First-principles data

When HfBaCl₆ (space group C2/c) is calculated with r²SCAN+rVV10 shifted to the HSE06 gap, the photon energy hν at the 1 per micron onset of direct absorption is 5.39 eV, the computed absorption onset relative to the band gap is 0.17 eV, the photon energy hν at the 10 per micron onset of direct absorption is 5.62 eV, the linear absorption coefficient (direct transitions, 589 nm) is 0.00 per μm and the η_max of an ideal 0.5 μm thick solar cell (direct transitions only) is 0.0 %.

We ran r²SCAN+rVV10 shifted to the HSE06 gap on C₄H₆N₂O₄S (space group P1̄) and found that its photon energy hν at the 1 per micron onset of direct absorption is 4.02 eV, its computed absorption onset relative to the band gap is 0.15 eV, its photon energy hν at the 10 per micron onset of direct absorption is 4.91 eV, its linear absorption coefficient (direct transitions, 589 nm) is 0.00 per μm and its η_max of an ideal 0.5 μm thick solar cell (direct transitions only) is 0.0 %.

When C₁₄H₁₀BrMnN₂O₃S (space group P1̄) is calculated with r²SCAN+rVV10 shifted to the HSE06 gap, the photon energy hν at the 1 per micron onset of direct absorption is 3.16 eV, the computed absorption onset relative to the band gap is 0.02 eV, the photon energy hν at the 10 per micron onset of direct absorption is 3.35 eV, the linear absorption coefficient (direct transitions, 589 nm) is 0.00 per μm and the η_max of an ideal 0.5 μm thick solar cell (direct transitions only) is 3.0 %.

When MnTl₂CsBr₅ (space group I4/mcm) is calculated with r²SCAN+U+rVV10 shifted to the HSE06 gap, the photon energy hν at the 1 per micron onset of direct absorption is 4.15 eV, the computed absorption onset relative to the band gap is 0.17 eV, the photon energy hν at the 10 per micron onset of direct absorption is 4.48 eV, the linear absorption coefficient (direct transitions, 589 nm) is 0.00 per μm and the η_max of an ideal 0.5 μm thick solar cell (direct transitions only) is 0.0 %.

We ran r²SCAN+rVV10 shifted to the HSE06 gap on C18H14ClF3O2 (space group P21) and found that its photon energy hν at the 1 per micron onset of direct absorption is 4.74 eV, its computed absorption onset relative to the band gap is 0.19 eV, its photon energy hν at the 10 per micron onset of direct absorption is 4.93 eV, its linear absorption coefficient (direct transitions, 589 nm) is 0.00 per μm and its η_max of an ideal 0.5 μm thick solar cell (direct transitions only) is 0.0 %.

We ran r²SCAN+rVV10 shifted to the HSE06 gap on C₁₇H₁₈Br₂N₂O (space group C2/c) and found that its photon energy hν at the 1 per micron onset of direct absorption is 2.97 eV, its computed absorption onset relative to the band gap is 0.06 eV, its photon energy hν at the 10 per micron onset of direct absorption is 3.08 eV, its linear absorption coefficient (direct transitions, 589 nm) is 0.00 per μm and its η_max of an ideal 0.5 μm thick solar cell (direct transitions only) is 4.6 %.

We ran r²SCAN shifted to the HSE06 gap on Rb3NaBe2H8 (space group P-3m1) and found that its photon energy hν at the 1 per micron onset of direct absorption is 5.83 eV, its computed absorption onset relative to the band gap is 0.36 eV, its photon energy hν at the 10 per micron onset of direct absorption is 6.26 eV, its linear absorption coefficient (direct transitions, 589 nm) is 0.00 per μm and its η_max of an ideal 0.5 μm thick solar cell (direct transitions only) is 0.0 %.

When Ca₂O₂Br₂ (space group C2/m) is calculated with r²SCAN+rVV10 shifted to the HSE06 gap, the photon energy hν at the 1 per micron onset of direct absorption is 4.85 eV, the computed absorption onset relative to the band gap is 0.31 eV, the photon energy hν at the 10 per micron onset of direct absorption is 7.27 eV, the linear absorption coefficient (direct transitions, 589 nm) is 0.00 per μm and the η_max of an ideal 0.5 μm thick solar cell (direct transitions only) is 0.0 %.

We ran r²SCAN shifted to the HSE06 gap on LiKO (space group Pnma) and found that its photon energy hν at the 1 per micron onset of direct absorption is 4.24 eV, its computed absorption onset relative to the band gap is 0.05 eV, its photon energy hν at the 10 per micron onset of direct absorption is 5.29 eV, its linear absorption coefficient (direct transitions, 589 nm) is 0.00 per μm and its η_max of an ideal 0.5 μm thick solar cell (direct transitions only) is 0.0 %.

We ran r²SCAN shifted to the HSE06 gap on TlTaP₂O₈ (space group P3̄m1) and found that its photon energy hν at the 1 per micron onset of direct absorption is 4.95 eV, its computed absorption onset relative to the band gap is 0.40 eV, its photon energy hν at the 10 per micron onset of direct absorption is 5.17 eV, its linear absorption coefficient (direct transitions, 589 nm) is 0.00 per μm and its η_max of an ideal 0.5 μm thick solar cell (direct transitions only) is 0.0 %.

When CrInMgO₄ (space group P4₁22) is calculated with r²SCAN+U shifted to the HSE06 gap, the photon energy hν at the 1 per micron onset of direct absorption is 4.02 eV, the computed absorption onset relative to the band gap is 0.61 eV, the photon energy hν at the 10 per micron onset of direct absorption is 4.70 eV, the linear absorption coefficient (direct transitions, 589 nm) is 0.00 per μm and the η_max of an ideal 0.5 μm thick solar cell (direct transitions only) is 0.2 %.

We ran r²SCAN shifted to the HSE06 gap on Ti₂PdBa₄O₁₀ (space group Cmce) and found that its photon energy hν at the 1 per micron onset of direct absorption is 3.78 eV, its computed absorption onset relative to the band gap is 0.17 eV, its photon energy hν at the 10 per micron onset of direct absorption is 4.23 eV, its linear absorption coefficient (direct transitions, 589 nm) is 0.00 per μm and its η_max of an ideal 0.5 μm thick solar cell (direct transitions only) is 0.3 %.